Simulation summary

Calculations on V<sub>Te</sub> in rhombohedral SrCaTeSe (R3m, No. 160) with r2SCAN+rVV10 with HSE06 band edges (remark: further charges may be stable) yield a (+2/+1) level relative to the valence band maximum of 1.13 eV, a (+2/+1) level's depth below the conduction band minimum of 1.28 eV, a (+1/0) level relative to the valence band maximum of 2.08 eV and a (+1/0) level's depth below the conduction band minimum of 0.33 eV.

Calculations on S<sub>i</sub> in orpiment (As<sub>2</sub>S<sub>3</sub>) with HSE06 yield a (+2/0) level relative to the valence band maximum of 0.52 eV, a (+2/0) level's depth below the conduction band minimum of 2.20 eV, a (0/-2) level relative to the valence band maximum of 2.14 eV and a (0/-2) level's depth below the conduction band minimum of 0.58 eV.

With r2SCAN, we obtain for a nearest-neighbor F<sub>O</sub>–N<sub>O</sub> pair in tetragonal HfSiO<sub>4</sub> (I4<sub>1</sub>/amd, No. 141) (remark: F_O–N_O(+5) may not be converged; the host may rearrange around F_O–N_O(+5)) a (+5/+3) level relative to the valence band maximum of -0.45 eV.

With DD-RSH-CAM, we obtain for C vacancy in LiB13C2 (Imma) a (+2/+1) level relative to the valence band maximum of 0.20 eV, a (+2/+1) level's depth below the conduction band minimum of 3.42 eV, a (+1/0) level relative to the valence band maximum of 0.54 eV, a (+1/0) level's depth below the conduction band minimum of 3.09 eV, a (0/-1) level relative to the valence band maximum of 1.42 eV and a (0/-1) level's depth below the conduction band minimum of 2.21 eV.

With HSE06, we obtain for vanadium replacing Mg in orthorhombic ordered Mg<sub>0.25</sub>Cd<sub>0.75</sub>O (Pmmm, No. 47) a (+3/+2) level relative to the valence band maximum of 0.25 eV and a (+3/+2) level's depth below the conduction band minimum of 1.03 eV.

With r2SCAN with HSE06 band edges, we obtain for F on O's site in BaTeO3 (P21/m) (site 2e at 0.85 0.25 0.89) a (+1/-1) level relative to the valence band maximum of 2.89 eV and a (+1/-1) level's depth below the conduction band minimum of 1.00 eV.

With DD-RSH-CAM, we obtain for V<sub>N</sub> in monoclinic CaMg<sub>3</sub>GeN<sub>4</sub> (Cm, No. 8) (site 2a at 0.73 0 0.33) (remark: further charges may be stable) a (+3/+2) level relative to the valence band maximum of 0.51 eV, a (+3/+2) level's depth below the conduction band minimum of 2.39 eV, a (+2/+1) level relative to the valence band maximum of 0.76 eV, a (+2/+1) level's depth below the conduction band minimum of 2.14 eV, a (+1/0) level relative to the valence band maximum of 2.88 eV and a (+1/0) level's depth below the conduction band minimum of 0.02 eV.

Calculations on V<sub>O</sub> in orthorhombic LuBiO<sub>3</sub> (Pnma, No. 62) (site 8d at 0.18 0.56 0.67) with DD-RSH-CAM (remark: further charges may be stable) yield a (+2/0) level relative to the valence band maximum of 2.53 eV and a (+2/0) level's depth below the conduction band minimum of 1.97 eV.

Calculations on Mg<sub>In</sub> in stannite CuZn<sub>2</sub>InS<sub>4</sub> with r2SCAN with HSE06 band edges (remark: further charges may be stable) yield a (0/-1) level relative to the valence band maximum of 0.36 eV and a (0/-1) level's depth below the conduction band minimum of 1.68 eV.

Calculations on Nb on Mo's site in Ag2Mo2O7 (P-1) (site 2i at 0.24 0.73 0.04) with r2SCAN with HSE06 band edges yield a (0/-1) level relative to the valence band maximum of 0.91 eV and a (0/-1) level's depth below the conduction band minimum of 2.17 eV.

Calculations on N<sub>O</sub> in orthorhombic SrAgAsO<sub>4</sub> (Cmcm, No. 63) (site 8f at 0 0.25 0.56) with r2SCAN with HSE06 band edges yield a (+1/0) level relative to the valence band maximum of 0.81 eV, a (+1/0) level's depth below the conduction band minimum of 2.32 eV, a (0/-1) level relative to the valence band maximum of 1.60 eV and a (0/-1) level's depth below the conduction band minimum of 1.52 eV.

With HSE06, we obtain for Y vacancy in Y3ONS2 (C2/m) (site 4i at 0.2 0 0.67) a (-2/-3) level relative to the valence band maximum of 1.86 eV and a (-2/-3) level's depth below the conduction band minimum of 1.37 eV.

Calculations on H<sub>i</sub> in Th3P4-type Zr<sub>3</sub>N<sub>4</sub> with HSE06 yield a (+1/0) level relative to the valence band maximum of 1.56 eV and a (+1/0) level's depth below the conduction band minimum of 0.00 eV.

With r2SCAN with HSE06 band edges, we obtain for V<sub>Te</sub> in monoclinic LaCuTeS (P2<sub>1</sub>/c, No. 14) (remark: further charges may be stable) a (+2/0) level relative to the valence band maximum of 0.77 eV and a (+2/0) level's depth below the conduction band minimum of 0.30 eV.

Calculations on N on O's site next to a vacancy of O in monoclinic HfO2 (P21/c) with r2SCAN (remark: the host may rearrange around N_O–v_O(+5)) yield a (+5/+4) level relative to the valence band maximum of 0.14 eV.

Calculations on Cl<sub>O</sub> in orthorhombic Sr<sub>2</sub>GeO<sub>4</sub> (Fddd, No. 70) with r2SCAN with HSE06 band edges yield a (+1/-1) level relative to the valence band maximum of 4.03 eV and a (+1/-1) level's depth below the conduction band minimum of 1.20 eV.

Calculations on F<sub>O</sub> in amorphous yttrium-oxygen (40 at.% Y and 60 at.% O) (mean over sites) with r2SCAN (remark: the same calculation in HSE06 failed its lab check; a learned potential made the glass) yield a (+1/0) level relative to the valence band maximum of 3.76 eV, a (0/-1) level relative to the valence band maximum of 3.92 eV and a (+1/-1) level relative to the valence band maximum of 3.84 eV.

With HSE06, we obtain for V<sub>In</sub> in trigonal Sc<sub>2</sub>In<sub>4</sub>O<sub>9</sub> (P-3c1, No. 165) (site 4d at 1/3 2/3 0.02) (remark: further charges may be stable) a (+3/+2) level relative to the valence band maximum of 0.82 eV, a (+3/+2) level's depth below the conduction band minimum of 3.19 eV, a (+2/+1) level relative to the valence band maximum of 1.24 eV, a (+2/+1) level's depth below the conduction band minimum of 2.77 eV, a (+1/0) level relative to the valence band maximum of 1.34 eV and a (+1/0) level's depth below the conduction band minimum of 2.67 eV.

Calculations on interstitial Zr in Y4Zr3O12 (P-1) with DD-RSH-CAM yield a (+1/0) level relative to the valence band maximum of 6.05 eV, a (0/-1) level relative to the valence band maximum of 6.21 eV, a (-1/-2) level relative to the valence band maximum of 6.62 eV and a (-1/-2) level's depth below the conduction band minimum of 0.54 eV.

Calculations on F on O's site in CaMgGe2O6 (C2/c) (site 8f at 0.14 0.26 0.66) with HSE06 yield a (+1/-1) level relative to the valence band maximum of 4.14 eV and a (+1/-1) level's depth below the conduction band minimum of 1.03 eV.

With r2SCAN with HSE06 band edges, we obtain for V<sub>Ge</sub> in trigonal BaCu<sub>2</sub>GeS<sub>4</sub> (P3<sub>1</sub>21, No. 152) a (0/-2) level relative to the valence band maximum of 1.40 eV and a (0/-2) level's depth below the conduction band minimum of 0.99 eV.

With PBE0, we obtain for a nearest-neighbor N<sub>B</sub>–H<sub>i</sub> pair in h-BN (remark: the host may rearrange around N_B–H_i(-1)) a (0/-1) level relative to the valence band maximum of 4.24 eV and a (-1/-2) level relative to the valence band maximum of 4.96 eV.

With HSE06, we obtain for Sb<sub>Ca</sub> in monoclinic CaAgSbTe<sub>3</sub> (P2<sub>1</sub>/m, No. 11) a (+1/0) level relative to the valence band maximum of 0.60 eV, a (+1/0) level's depth below the conduction band minimum of 0.62 eV, a (0/-1) level relative to the valence band maximum of 0.97 eV and a (0/-1) level's depth below the conduction band minimum of 0.24 eV.

With r2SCAN+rVV10 with HSE06 band edges, we obtain for Al<sub>Si</sub> in monoclinic SiSeS (P2<sub>1</sub>/c, No. 14) a (0/-1) level relative to the valence band maximum of 1.08 eV and a (0/-1) level's depth below the conduction band minimum of 2.61 eV.